* cubic spinel Zn2GeO4 [Fd-3m], at 600 K: r2SCAN meta-GGA median mean free path Λ of thermal energy carriers 25 nm, median group velocity of heat-carrying phonons 3.5 km s⁻¹, κ-weighted median phonon relaxation time 5.8 ps
* rhombohedral ThHfCo₂H₆ [R3̄m]: r2SCAN meta-GGA Co-projected spin moment magnitude from a calculation with spin-orbit coupling 1.06 μ_B, net spin moment with SOC 2.00 μB per formula unit
* ZrMn₀.₇₅Ir₀.₂₅Ge [Pnma], random substitutional alloy: r2SCAN meta-GGA ΔH_mix 5.6 meV/atom, symmetric Margules parameter W 0.090 eV per shared site, ρ_calc 8.26 g/cm3, excess volume relative to Vegard's law -0.2 %
* Li3ErSb2 [P-3m1]: r2SCAN meta-GGA (remark: 4f levels left out) calculated bandgap energy 0.00 eV
* orthorhombic RbLaTeCl₂ [Cmcm]: r²SCAN+rVV10 average electron effective mass 0.45 m_e
* TiVO3 [R3c]: r²SCAN+U E_f -2.89 eV atom⁻¹
* YGaO2S [P4mm]: SevenNet-0 (machine-learned potential) VRH shear modulus G 41.76 GPa, polycrystalline Young's modulus (Hill) 108.3 GPa, elastic stiffness constant C11 168.4 GPa, elastic stiffness constant C12 76.75 GPa, elastic stiffness constant C13 49.17 GPa, elastic stiffness constant C33 126.4 GPa
* monoclinic Sc₂Fe₂Si₂C [C2/m]: r2SCAN meta-GGA scandium 3d occupation number per atom 1.9, mean energy of the filled scandium 3d states measured from the Fermi level -2.45 eV, iron 3d occupation number per atom 7.0, mean energy of the filled iron 3d states measured from the Fermi level -2.23 eV, silicon 3p occupation number per atom 3.1, mean energy of the filled silicon 3p states measured from the Fermi level -3.52 eV
* monoclinic GeO₂ [C2/m], uniaxially strained by -0.5% along [001]: rigid-ion Morse (force field) total energy per atom referenced to zero strain 0.030 meV/atom, uniaxial stress (tension positive) -0.088 GPa
* hexagonal ZnS [P6₃mc], biaxial ε∥ = +3%, (0001) plane: DFT (PBEsol) lowest optical phonon frequency at Γ (imaginary shown as negative) 17.95 cm⁻¹, direction-averaged optical dielectric constant 6.138, directionally averaged long-wavelength refractive index 2.478, linear birefringence (e-ray index minus o-ray index) -0.048; vs measured: unstrained ZnS (phase not stated): electronic permittivity 5.1; unstrained ZnS (wurtzite, P63mc): size of the birefringence 0.02; unstrained ZnS (zincblende, F-43m): refractive index 2.4 (300 K)
* cubic Co₂GaGe [Fm3̄m], uniaxially strained by +0.75% along [111]: PBEsol+SOC magnetic moment per atom 0.29 Bohr magnetons per atom
* hexagonal Ti₄AgSiN₂ [P6̄m2]: r2SCAN meta-GGA average DOS within approximately ±0.2 eV of the Fermi level 0.423 states/eV per atom